Calculated properties

With r2SCAN meta-GGA, we obtain for the (100) surface of SnGe₂ (tin germanide) [#12] (18.9 Å film, hydrogen-capped) a distance between the slab's top and bottom atomic planes, not counting H of 16.67 angstrom and a minimum interatomic distance excluding H atoms of 2.442 angstrom.